First-principles data

[DFT (r2SCAN)] orthorhombic HfZr₂Ni₄Ge₄ (space group Immm), uniaxially strained by -0.5% along [100]: longest Hf bond length in the first coordination shell = 2.751 Å, strain averaged over the two transverse directions = 0.142 %